Simulation summary

Task: estimate the r2SCAN result for CaVSbO6 in P-31c.
Answer: G-modulus 50.1 GPa, Young's modulus (Y) 131 GPa, Poisson's ratio (μ) 0.31, density ρ 4.52 g cm⁻³, hydrostatic bulk modulus 99.7 GPa and elastic anisotropy (universal index) 1.2

Task: estimate the r2SCAN result for MoCrRh4 in Amm2.
Answer: G-modulus 121 GPa, Young's modulus (Y) 312 GPa, Poisson's ratio (μ) 0.29, density ρ 11.2 g cm⁻³, hydrostatic bulk modulus 248 GPa and elastic anisotropy (universal index) 0.14

Q: What does r2SCAN give for Ag3Bi3TiS8 in R-3m?
A: The G-modulus is 19.7 GPa, the Young's modulus (Y) is 53.4 GPa, the Poisson's ratio (μ) is 0.35, the density ρ is 6.09 g cm⁻³, the hydrostatic bulk modulus is 59.1 GPa and the elastic anisotropy (universal index) is 1.9.

Task: estimate the r2SCAN result for NiPtGa4 in P4/mmm.
Answer: G-modulus 34.9 GPa, Young's modulus (Y) 96.1 GPa, Poisson's ratio (μ) 0.38, density ρ 9.15 g cm⁻³, hydrostatic bulk modulus 128 GPa and elastic anisotropy (universal index) 0.34

Q: What does r2SCAN give for RhPdB in Fdd2?
A: The G-modulus is 66 GPa and the Young's modulus (Y) is 180 GPa.

Q: What does r2SCAN give for Ag3AuSeS in I213?
A: The G-modulus is 13.0 GPa, the Young's modulus (Y) is 36.5 GPa, the Poisson's ratio (μ) is 0.40, the density ρ is 8.64 g cm⁻³, the hydrostatic bulk modulus is 59.8 GPa and the elastic anisotropy (universal index) is 0.36.

Task: estimate the r2SCAN result for Rh2CuGa in Fm-3m.
Answer: G-modulus 83.9 GPa, Young's modulus (Y) 223 GPa, Poisson's ratio (μ) 0.33, density ρ 10.8 g cm⁻³, hydrostatic bulk modulus 216 GPa and elastic anisotropy (universal index) 1.1

Task: estimate the r2SCAN result for Mg5Pd6Au in Immm.
Answer: G-modulus 47.2 GPa, Young's modulus (Y) 125 GPa, Poisson's ratio (μ) 0.32, density ρ 8.45 g cm⁻³, hydrostatic bulk modulus 116 GPa and elastic anisotropy (universal index) 1.4

Task: estimate the r2SCAN result for La2ZrAu3Al4 in P-4m2.
Answer: G-modulus 37.1 GPa, Young's modulus (Y) 98.5 GPa, Poisson's ratio (μ) 0.33, density ρ 8.19 g cm⁻³, hydrostatic bulk modulus 95.2 GPa and elastic anisotropy (universal index) 0.04

Task: estimate the r2SCAN result for VPd11 in Cmmm.
Answer: G-modulus 59.5 GPa, Young's modulus (Y) 161 GPa, Poisson's ratio (μ) 0.35, density ρ 11.5 g cm⁻³, hydrostatic bulk modulus 183 GPa and elastic anisotropy (universal index) 1.5

Q: What does r2SCAN give for Au2ZrAl in Fm-3m?
A: The G-modulus is 20.2 GPa, the Young's modulus (Y) is 58.1 GPa, the Poisson's ratio (μ) is 0.44, the density ρ is 11.8 g cm⁻³, the hydrostatic bulk modulus is 151 GPa and the elastic anisotropy (universal index) is 3.1.

Task: estimate the r2SCAN result for Ta4Si3 in I-43d.
Answer: G-modulus 83 GPa and Young's modulus (Y) 218 GPa

Task: estimate the r2SCAN result for 3R-calcium digermanide.
Answer: G-modulus 45.6 GPa, Young's modulus (Y) 108 GPa, Poisson's ratio (μ) 0.19, density ρ 4.29 g cm⁻³, hydrostatic bulk modulus 57.2 GPa and elastic anisotropy (universal index) 0.06

Task: estimate the r2SCAN result for Ba3SrB24 in P4/mmm.
Answer: G-modulus 134 GPa, Young's modulus (Y) 310 GPa, Poisson's ratio (μ) 0.16, density ρ 4.11 g cm⁻³, hydrostatic bulk modulus 151 GPa and elastic anisotropy (universal index) 0.44

Task: estimate the r2SCAN result for Y2ScAuC in P4/mmm.
Answer: G-modulus 52.4 GPa, Young's modulus (Y) 132 GPa, Poisson's ratio (μ) 0.26, density ρ 6.81 g cm⁻³, hydrostatic bulk modulus 92.7 GPa and elastic anisotropy (universal index) 0.15

Task: estimate the r2SCAN result for VPd5 in Cmmm.
Answer: G-modulus 65.5 GPa, Young's modulus (Y) 175 GPa, Poisson's ratio (μ) 0.34, density ρ 11 g cm⁻³, hydrostatic bulk modulus 183 GPa and elastic anisotropy (universal index) 1.3

Task: estimate the r2SCAN result for Na2HfTeO6 in P21/c.
Answer: G-modulus 101 GPa and Young's modulus (Y) 242 GPa

Task: estimate the r2SCAN result for Ca4YPt5 in P4/mmm.
Answer: G-modulus 34.4 GPa, Young's modulus (Y) 90.6 GPa, Poisson's ratio (μ) 0.32, density ρ 9.70 g cm⁻³, hydrostatic bulk modulus 81.9 GPa and elastic anisotropy (universal index) 0.10

Task: estimate the r2SCAN+rVV10 result for TlHg6Se4Br5 in I4/m.
Answer: G-modulus 7.9 GPa, Young's modulus (Y) 21.6 GPa, Poisson's ratio (μ) 0.36, density ρ 7.65 g cm⁻³, hydrostatic bulk modulus 25.5 GPa and elastic anisotropy (universal index) 0.44

Task: estimate the r2SCAN+rVV10 result for NbBr4Cl in P-1.
Answer: G-modulus 7 GPa and Young's modulus (Y) 18 GPa

Q: What does r2SCAN give for La2Y3Pd2 in C2/m?
A: The G-modulus is 20.2 GPa, the Young's modulus (Y) is 53.0 GPa, the Poisson's ratio (μ) is 0.31, the density ρ is 6.28 g cm⁻³, the hydrostatic bulk modulus is 47.5 GPa and the elastic anisotropy (universal index) is 0.17.

Q: What does r2SCAN give for HfRh4Zn2Si in P4/mmm?
A: The G-modulus is 84.1 GPa, the Young's modulus (Y) is 223 GPa, the Poisson's ratio (μ) is 0.33, the density ρ is 11.2 g cm⁻³, the hydrostatic bulk modulus is 215 GPa and the elastic anisotropy (universal index) is 0.67.

Task: estimate the r2SCAN result for Sc6AsS3 in C2/m.
Answer: G-modulus 49 GPa and Young's modulus (Y) 122 GPa

Task: estimate the r2SCAN result for YNi3Rh2 in Cmmm.
Answer: G-modulus 80.0 GPa, Young's modulus (Y) 210 GPa, Poisson's ratio (μ) 0.31, density ρ 8.95 g cm⁻³, hydrostatic bulk modulus 183 GPa and elastic anisotropy (universal index) 0.09

Task: estimate the r2SCAN+rVV10 result for Zr2Ga3 in Fdd2.
Answer: G-modulus 78 GPa and Young's modulus (Y) 193 GPa

Task: estimate the r2SCAN result for MnPd3Ge2 in Pnma.
Answer: G-modulus 50.0 GPa, Young's modulus (Y) 134 GPa, Poisson's ratio (μ) 0.34, density ρ 9.55 g cm⁻³, hydrostatic bulk modulus 138 GPa and elastic anisotropy (universal index) 0.92

Q: What does r2SCAN give for Ti2NbSb in P4/mmm?
A: The G-modulus is 72.8 GPa, the Young's modulus (Y) is 185 GPa, the Poisson's ratio (μ) is 0.27, the density ρ is 7.11 g cm⁻³, the hydrostatic bulk modulus is 135 GPa and the elastic anisotropy (universal index) is 0.18.

Task: estimate the r2SCAN+rVV10 result for CaTiSb2 in R-3m.
Answer: G-modulus 32 GPa and Young's modulus (Y) 83 GPa

Q: What does PBEsol give for Mo12Fe12C5 in F-43m?
A: The G-modulus is 138 GPa and the Young's modulus (Y) is 361 GPa.

Q: What does r2SCAN give for Ni16CdGe15 in Pm?
A: The G-modulus is 60 GPa and the Young's modulus (Y) is 159 GPa.

Q: What does r2SCAN give for CaRh2Zn3 in P6/mmm?
A: The G-modulus is 45.0 GPa, the Young's modulus (Y) is 119 GPa, the Poisson's ratio (μ) is 0.32, the density ρ is 7.26 g cm⁻³, the hydrostatic bulk modulus is 103 GPa and the elastic anisotropy (universal index) is 0.59.

Task: estimate the r2SCAN result for Ti6ZnIn in P-6m2.
Answer: G-modulus 43 GPa and Young's modulus (Y) 113 GPa